DFT results

Calculations on tetragonal LaRuRhP₂ (I4̄m2) with r2SCAN yield an E_hull of 5 meV/atom, a cohesive energy of 5.68 eV atom⁻¹, a total density of states (TDOS) at EF of 0.35 per eV per atom, a γ_bare of 4.05 mJ/(mol K²) and a mass density of 7.51 g/cm^3.

With r2SCAN, we obtain for tetragonal BaPd₃As (P4/nmm) an E_hull of 30 meV/atom, a cohesive energy of 4.18 eV atom⁻¹, a total density of states (TDOS) at EF of 0.53 per eV per atom, a γ_bare of 6.30 mJ/(mol K²) and a mass density of 8.50 g/cm^3.

Calculations on cubic Ba₂InReO₆ (Fm3̄m) with r2SCAN yield an E_hull of 8 meV/atom, a cohesive energy of 5.49 eV atom⁻¹, a total density of states (TDOS) at EF of 0.45 per eV per atom, a γ_bare of 10.5 mJ/(mol K²), a mass density of 7.96 g/cm^3 and a DFT+SOC formation energy of -2.383 eV atom⁻¹.

With r2SCAN, we obtain for SrPdZn2 (R3m) an E_hull of 10 meV/atom, a cohesive energy of 2.69 eV atom⁻¹, a total density of states (TDOS) at EF of 0.47 per eV per atom, a γ_bare of 4.44 mJ/(mol K²) and a mass density of 5.98 g/cm^3.

With r2SCAN, we obtain for orthorhombic SrLa₃Co (Cmmm) an E_hull of 101 meV/atom, a cohesive energy of 3.60 eV atom⁻¹, a total density of states (TDOS) at EF of 1.43 per eV per atom, a γ_bare of 16.80 mJ/(mol K²) and a mass density of 5.09 g/cm^3.

Calculations on Sr4InO5 (I4) with r2SCAN yield an E_hull of 125 meV/atom, a cohesive energy of 4.96 eV atom⁻¹, a total density of states (TDOS) at EF of 0.14 per eV per atom, a γ_bare of 3.2 mJ/(mol K²) and a mass density of 5.39 g/cm^3.

With r2SCAN+rVV10, we obtain for Au2GaTa2Se4 (P3m1) an E_hull of 99 meV/atom, a cohesive energy of 4.81 eV atom⁻¹, a total density of states (TDOS) at EF of 0.42 per eV per atom, a γ_bare of 9.00 mJ/(mol K²), a mass density of 10.11 g/cm^3 and a DFT+SOC formation energy of -0.567 eV atom⁻¹.

Calculations on tetragonal MnRhAs (P4/nmm) with r2SCAN yield an E_hull of 167 meV/atom, a cohesive energy of 4.20 eV atom⁻¹, a total density of states (TDOS) at EF of 0.38 per eV per atom, a γ_bare of 2.67 mJ/(mol K²) and a mass density of 9.18 g/cm^3.